Ag2TmErTe4 [Cmm2]; r2SCAN+rVV10 shifted to the HSE06 gap (remark: 4f levels left out); calculated offset of the absorption onset above the band gap: 0.54 eV; direct absorption edge (α = 10 μm⁻¹): 2.58 eV; linear absorption coefficient (direct transitions, 589 nm): 2.6 per μm; theoretical maximum power conversion efficiency of a 0.5 μm thick solar cell from direct absorption: 18.8 %
IrCaAsO6 [P-31c]; r2SCAN shifted to the HSE06 gap; calculated offset of the absorption onset above the band gap: 0.18 eV; direct absorption edge (α = 10 μm⁻¹): 1.43 eV; theoretical maximum power conversion efficiency of a 0.5 μm thick solar cell from direct absorption: 26.1 %
PuLa3Tl4S8 [R-3m]; r2SCAN+rVV10 shifted to the HSE06 gap; calculated offset of the absorption onset above the band gap: 0.45 eV; direct absorption edge (α = 10 μm⁻¹): 4.25 eV; linear absorption coefficient (direct transitions, 589 nm): 0.00 per μm; theoretical maximum power conversion efficiency of a 0.5 μm thick solar cell from direct absorption: 2.3 %
Sr3In2As4 [C2/c]; r2SCAN+rVV10 shifted to the HSE06 gap; calculated offset of the absorption onset above the band gap: 0.21 eV; direct absorption edge (α = 10 μm⁻¹): 2.34 eV; linear absorption coefficient (direct transitions, 589 nm): 5.1 per μm; theoretical maximum power conversion efficiency of a 0.5 μm thick solar cell from direct absorption: 26.8 %
Ag2IF·H2O [P21]; r2SCAN+rVV10 shifted to the HSE06 gap; calculated offset of the absorption onset above the band gap: 0.08 eV; direct absorption edge (α = 10 μm⁻¹): 3.35 eV; linear absorption coefficient (direct transitions, 589 nm): 0.00 per μm; theoretical maximum power conversion efficiency of a 0.5 μm thick solar cell from direct absorption: 14.7 %
Ca3Tl2O6 [Pbam]; r2SCAN shifted to the HSE06 gap; calculated offset of the absorption onset above the band gap: 0.67 eV; direct absorption edge (α = 10 μm⁻¹): 3.16 eV; linear absorption coefficient (direct transitions, 589 nm): 0.17 per μm; theoretical maximum power conversion efficiency of a 0.5 μm thick solar cell from direct absorption: 11.9 %
Sr3ScAl2O8 [C2/c]; r2SCAN shifted to the HSE06 gap; calculated offset of the absorption onset above the band gap: 0.22 eV; direct absorption edge (α = 10 μm⁻¹): 2.81 eV; linear absorption coefficient (direct transitions, 589 nm): 0.00 per μm; theoretical maximum power conversion efficiency of a 0.5 μm thick solar cell from direct absorption: 12.5 %
FeCoSbO6 [P-31c]; r2SCAN+U shifted to the HSE06 gap; calculated offset of the absorption onset above the band gap: 0.05 eV; direct absorption edge (α = 10 μm⁻¹): 2.46 eV; linear absorption coefficient (direct transitions, 589 nm): 2.5 per μm; theoretical maximum power conversion efficiency of a 0.5 μm thick solar cell from direct absorption: 22.3 %
Rb3SmTm2Te6 [C2/m]; r2SCAN+rVV10 shifted to the HSE06 gap (remark: 4f levels left out); calculated offset of the absorption onset above the band gap: 0.94 eV; direct absorption edge (α = 10 μm⁻¹): 2.97 eV; linear absorption coefficient (direct transitions, 589 nm): 0.00 per μm; theoretical maximum power conversion efficiency of a 0.5 μm thick solar cell from direct absorption: 3.9 %
MnTlAs3S6 [P31c]; r2SCAN shifted to the HSE06 gap; calculated offset of the absorption onset above the band gap: 0.07 eV; direct absorption edge (α = 10 μm⁻¹): 2.82 eV; linear absorption coefficient (direct transitions, 589 nm): 0.00 per μm; theoretical maximum power conversion efficiency of a 0.5 μm thick solar cell from direct absorption: 11.4 %
TiRb2I4Br2 [C2/m]; r2SCAN+rVV10 shifted to the HSE06 gap; calculated offset of the absorption onset above the band gap: 0.07 eV; direct absorption edge (α = 10 μm⁻¹): 2.12 eV
NpAgRbSe3 [Cmcm]; r2SCAN+rVV10 shifted to the HSE06 gap; calculated offset of the absorption onset above the band gap: 0.16 eV; direct absorption edge (α = 10 μm⁻¹): 2.09 eV; theoretical maximum power conversion efficiency of a 0.5 μm thick solar cell from direct absorption: 24.6 %